{"compound": "TlAuPSe2S", "space_group": "C2/m", "method": "r²SCAN+rVV10", "mean Bader charge (Tl) [e]": 0.65, "mean Bader charge (Au) [e]": -0.01, "mean Bader charge (P) [e]": 0.80, "mean Bader charge (Se) [e]": -0.29, "mean Bader charge (S) [e]": -0.85}
{"compound": "CoSnSe₃ (cobalt tin selenide)", "space_group": "P2₁/m, #11", "method": "r²SCAN+rVV10", "mean Bader charge (Co) [e]": 0.60, "mean Bader charge (Sn) [e]": 1.05, "mean Bader charge (Se) [e]": -0.55}
{"compound": "Al₂(SO₄)(OH)₃Cl·6H₂O", "space_group": "C2/c, #15", "method": "r²SCAN+rVV10", "mean Bader charge (Al) [e]": 2.61, "mean Bader charge (H) [e]": 0.64, "mean Bader charge (S) [e]": 4.09, "mean Bader charge (Cl) [e]": -0.72, "mean Bader charge (O) [e]": -1.40}
{"compound": "Rb₂LiInF₆ (rubidium lithium indium fluoride)", "space_group": "Fm-3m, #225", "method": "r2SCAN meta-GGA", "mean Bader charge (Rb) [e]": 0.90, "mean Bader charge (Li) [e]": 0.93, "mean Bader charge (In) [e]": 2.16, "mean Bader charge (F) [e]": -0.82}
{"compound": "YbCdTiSbO₇", "space_group": "Imma, #74", "method": "r2SCAN meta-GGA", "mean Bader charge (Yb) [e]": 2.20, "mean Bader charge (Cd) [e]": 1.37, "mean Bader charge (Ti) [e]": 2.40, "mean Bader charge (Sb) [e]": 3.11, "mean Bader charge (O) [e]": -1.30}
{"compound": "intermetallic DyCoGa", "space_group": "Pnma, #62", "method": "r2SCAN meta-GGA", "mean Bader charge (Dy) [e]": 1.41, "mean Bader charge (Co) [e]": -0.73, "mean Bader charge (Ga) [e]": -0.68}
{"compound": "SrPd4CuSn2", "space_group": "R-3m", "method": "r2SCAN meta-GGA", "mean Bader charge (Sr) [e]": 1.40, "mean Bader charge (Pd) [e]": -0.65, "mean Bader charge (Cu) [e]": 0.24, "mean Bader charge (Sn) [e]": 0.48}
{"compound": "NASICON-type RbSn₂(PO₄)₃", "method": "r2SCAN meta-GGA", "mean Bader charge (Rb) [e]": 0.90, "mean Bader charge (Sn) [e]": 2.77, "mean Bader charge (P) [e]": 3.91, "mean Bader charge (O) [e]": -1.51}
{"compound": "RbSb(PO₄)₂", "space_group": "P-3, #147", "method": "r2SCAN meta-GGA", "mean Bader charge (Rb) [e]": 0.92, "mean Bader charge (Sb) [e]": 3.26, "mean Bader charge (P) [e]": 3.88, "mean Bader charge (O) [e]": -1.49}
{"compound": "Ba₂SiP₂", "space_group": "P2₁/c, #14", "method": "r²SCAN+rVV10", "mean Bader charge (Ba) [e]": 1.33, "mean Bader charge (Si) [e]": 0.84, "mean Bader charge (P) [e]": -1.74}
{"compound": "BaPdThSe3", "space_group": "Cmcm", "method": "r²SCAN+rVV10", "mean Bader charge (Ba) [e]": 1.44, "mean Bader charge (Pd) [e]": -0.28, "mean Bader charge (Th) [e]": 2.16, "mean Bader charge (Se) [e]": -1.11}
{"compound": "intermetallic La₂Au₂Zn₁₅", "space_group": "R-3m, #166", "method": "r2SCAN meta-GGA", "mean Bader charge (La) [e]": 1.44, "mean Bader charge (Au) [e]": -0.84, "mean Bader charge (Zn) [e]": -0.08}
{"compound": "HfNbSi (hafnium niobium silicide)", "space_group": "Pnma, #62", "method": "r2SCAN meta-GGA", "mean Bader charge (Hf) [e]": 1.37, "mean Bader charge (Nb) [e]": 0.34, "mean Bader charge (Si) [e]": -1.70}
{"compound": "EuY₃V₄O₁₆ (europium yttrium vanadium oxide)", "space_group": "C222, #21", "method": "r2SCAN meta-GGA", "mean Bader charge (Eu) [e]": 2.20, "mean Bader charge (Y) [e]": 2.32, "mean Bader charge (V) [e]": 2.27, "mean Bader charge (O) [e]": -1.14}
{"compound": "Cu₂NiSiSe₄", "space_group": "Fmm2, #42", "method": "r2SCAN meta-GGA", "mean Bader charge (Cu) [e]": 0.44, "mean Bader charge (Ni) [e]": 0.62, "mean Bader charge (Si) [e]": 2.06, "mean Bader charge (Se) [e]": -0.89}
{"compound": "LaMgCu5", "space_group": "Pnma", "method": "r2SCAN meta-GGA", "mean Bader charge (La) [e]": 1.38, "mean Bader charge (Mg) [e]": 1.49, "mean Bader charge (Cu) [e]": -0.58}
{"compound": "La2ZrIr4Ge3", "space_group": "P-4m2", "method": "r2SCAN meta-GGA", "mean Bader charge (La) [e]": 1.59, "mean Bader charge (Zr) [e]": 1.56, "mean Bader charge (Ir) [e]": -1.24, "mean Bader charge (Ge) [e]": 0.07}
{"compound": "intermetallic RuPd₇Pt₄", "space_group": "P-3m1, #164", "method": "r2SCAN meta-GGA", "mean Bader charge (Ru) [e]": 0.19, "mean Bader charge (Pd) [e]": 0.04, "mean Bader charge (Pt) [e]": -0.12}
{"compound": "Nb3Mn8Fe", "space_group": "P3m1", "method": "r2SCAN meta-GGA", "mean Bader charge (Nb) [e]": 0.72, "mean Bader charge (Mn) [e]": -0.27, "mean Bader charge (Fe) [e]": 0.00}
{"compound": "C4H6ClLiN2", "space_group": "Pca21", "method": "r²SCAN+rVV10", "mean Bader charge (Li) [e]": 0.90, "mean Bader charge (C) [e]": 0.51, "mean Bader charge (N) [e]": -1.41, "mean Bader charge (H) [e]": 0.12, "mean Bader charge (Cl) [e]": -0.84}
{"compound": "C₁₂H₁₁BrN₂O₂S", "space_group": "P-1, #2", "method": "r²SCAN+rVV10", "mean Bader charge (C) [e]": 0.21, "mean Bader charge (H) [e]": 0.26, "mean Bader charge (O) [e]": -1.23, "mean Bader charge (N) [e]": -1.35, "mean Bader charge (S) [e]": 0.46, "mean Bader charge (Br) [e]": -0.73}
{"compound": "K₃TmSc₂S₆ (potassium thulium scandium sulfide)", "space_group": "C2/m, #12", "method": "r2SCAN meta-GGA", "mean Bader charge (K) [e]": 0.80, "mean Bader charge (Tm) [e]": 1.98, "mean Bader charge (Sc) [e]": 1.90, "mean Bader charge (S) [e]": -1.37}
{"compound": "La₃LuBeS₇ (lanthanum lutetium beryllium sulfide)", "space_group": "P6₃, #173", "method": "r2SCAN meta-GGA", "mean Bader charge (La) [e]": 1.95, "mean Bader charge (Lu) [e]": 1.86, "mean Bader charge (Be) [e]": 1.68, "mean Bader charge (S) [e]": -1.34}
{"compound": "Cs2RbSrBr5", "space_group": "Immm", "method": "r²SCAN+rVV10", "mean Bader charge (Cs) [e]": 0.85, "mean Bader charge (Rb) [e]": 0.91, "mean Bader charge (Sr) [e]": 1.55, "mean Bader charge (Br) [e]": -0.83}